First-principles data

Crystal & Symmetry & System & Theory & Remark & Result \\
\hline
In$_{6}$IrO$_{12}$ & #148 & neutral V$_{\mathrm{Ir}}$, Ir-rich & DFT-r2SCAN & - & energy of formation with atoms fixed at their unrelaxed positions 11.93 eV; ΔM$_{tot}$ 5 Bohr magnetons \\
FeCuSb & #129 & neutral V$_{\mathrm{Sb}}$, Sb-rich & DFT-r2SCAN & ends as Cu on Sb's site beside a vacancy of Cu & energy of formation with atoms fixed at their unrelaxed positions 2.27 eV; ΔM$_{tot}$ 0.5 Bohr magnetons \\
Hf7ZrO16 & I-4m2 & neutral O vacancy, site 8i at 0.25 0 0.4, O-rich & DFT-r2SCAN & - & energy of formation with atoms fixed at their unrelaxed positions 6.59 eV; ΔM$_{tot}$ 0.0 Bohr magnetons \\
HfCu$_{2}$P$_{2}$ & #164 & neutral V$_{\mathrm{P}}$, P-rich & DFT-r2SCAN & - & energy of formation with atoms fixed at their unrelaxed positions 3.25 eV; ΔM$_{tot}$ 0.0 Bohr magnetons \\
BaNd$_{2}$Mn$_{2}$O$_{7}$ & #139 & neutral V$_{\mathrm{Ba}}$, Ba-rich & r²SCAN+U & - & energy of formation with atoms fixed at their unrelaxed positions 6.66 eV; net magnetic moment change without the 4f contribution -2 Bohr magnetons \\
GaSe & P-6m2 & neutral Ga vacancy, site 2g at 0 0 0.08, Ga-rich & r²SCAN+rVV10 & - & energy of formation with atoms fixed at their unrelaxed positions 3.68 eV \\
ordered inverse spinel dizinc stannate & #91 & neutral V$_{\mathrm{O}}$, site 8d at 0.01 0.26 0.76, O-rich & DFT-r2SCAN & - & energy of formation with atoms fixed at their unrelaxed positions 4.64 eV; ΔM$_{tot}$ 0.0 Bohr magnetons \\
dinickel germanide (Ni$_{2}$Ge) & #194 & neutral V$_{\mathrm{Ni}}$, site 2c at 1/3 2/3 0.25, Ni-rich & DFT-r2SCAN & Another defect let the crystal relax to a form that is 8 meV per atom lower, so the crystal may be unstable, though in a metal so small a gain may come from the sampling of k-points & energy of formation with atoms fixed at their unrelaxed positions 0.43 eV; ΔM$_{tot}$ 0.0 Bohr magnetons \\
SrNb$_{8}$O$_{14}$ & #55 & neutral V$_{\mathrm{Nb}}$, site 8i at 0.13 0.58 0.23, Nb-rich & DFT-r2SCAN & - & energy of formation with atoms fixed at their unrelaxed positions 6.20 eV; ΔM$_{tot}$ 1 Bohr magnetons \\
ZrNiCu & #63 & neutral V$_{\mathrm{Zr}}$, Zr-rich & DFT-r2SCAN & - & energy of formation with atoms fixed at their unrelaxed positions 3.90 eV \\
Gd7RuI12 & R-3 & neutral Ru vacancy, Ru-rich & r²SCAN+rVV10 & - & energy of formation with atoms fixed at their unrelaxed positions 1.83 eV; ΔM$_{tot}$ 3.9 Bohr magnetons \\
B20 RhSn & - & neutral V$_{\mathrm{Rh}}$, Rh-rich & DFT-r2SCAN & - & energy of formation with atoms fixed at their unrelaxed positions 1.10 eV; ΔM$_{tot}$ 0.0 Bohr magnetons \\
Ti$_{3}$O & #163 & neutral V$_{\mathrm{O}}$, site 2a at 0 0 0.25, O-rich & DFT-r2SCAN & - & energy of formation with atoms fixed at their unrelaxed positions 6.06 eV; ΔM$_{tot}$ 0.0 Bohr magnetons \\
MgCu₂SiTe₄ & I4̄2m, #121 & neutral Si vacancy, Si-rich & r²SCAN+rVV10 & - & energy of formation with atoms fixed at their unrelaxed positions 2.35 eV \\
MgScZr$_{2}$N$_{4}$ & #74 & neutral V$_{\mathrm{Mg}}$, Mg-rich & DFT-r2SCAN & - & energy of formation with atoms fixed at their unrelaxed positions 3.37 eV; ΔM$_{tot}$ 0.0 Bohr magnetons \\
La6MnGe2S14 & P3 & neutral S vacancy, site 1b at 1/3 2/3 0.21, S-rich & DFT-r2SCAN & - & energy of formation with atoms fixed at their unrelaxed positions 2.78 eV; ΔM$_{tot}$ 0.0 Bohr magnetons \\